## BaZnSb2 (space group I4/mmm)
r2SCAN results
unit cell volume: 485.4 Å³
number of atoms in the cell: 16

## HfSiTe3 (space group Pnma)
r²SCAN+rVV10 results
conventional cell volume: 623.2 Å³
number of formula units Z: 4

## TiV5 (space group P2/m)
PET-OMat-S (machine-learned potential) results
cell volume (Z = 1): 84.26 Å³

## LiScNiSi (space group F-43m)
PBE results
unit cell volume (16 atoms): 213.4 Å³

## Zr5Al (space group Cmmm)
r²SCAN-L results
unit cell volume: 262.0 Å³
number of formula units Z: 2
volume per atom: 21.83 Å³

## MgYRhCu (space group F-43m)
PBEsol results
volume of the unit cell: 280.2 Å³
number of formula units Z: 4

## Au2AlBSe4 (space group I-4)
r2SCAN results
cell volume V (16 atoms): 343.8 Å³

## ordered PbS0.4Se0.2Te0.4 (space group I4mm)
r2SCAN results
unit-cell volume: 624.5 Å³
number of atoms in the cell: 20
volume per atom: 31.22 Å³

## Na2S2O7 (space group Fmm2)
HSE06 results
cell volume (Z = 4): 612.5 Å³

## PbPt2O4 (space group P-1)
r2SCAN results
volume of the conventional unit cell: 186.6 Å³
number of atoms in the cell: 14
volume per atom: 13.33 Å³

## HfVS4 (space group Pc)
PBEsol results
volume of the unit cell (Z = 2): 216.1 Å³

## Os3Be17 (space group Im-3)
r2SCAN results
unit cell volume (160 atoms): 1448 Å³

## Cd2Hg2S2TeSe (space group Pm)
MACE-MPA-0+D3(BJ) (machine-learned potential) results
volume of the unit cell: 230.8 Å³
number of formula units Z: 1
volume per atom: 28.85 Å³

## ordered CsHg1.5Zn0.5F6 (space group R-3m)
r2SCAN results
volume of the unit cell (hexagonal axes): 1030 Å³
number of atoms in the cell: 54

## TiW2 (space group P63/mmc)
LDA results
volume of the unit cell (Z = 4): 198.4 Å³

## Ta2Mo3 (space group P4/mmm)
MACE-MPA-0 (machine-learned potential) results
cell volume V (Z = 2): 166.2 Å³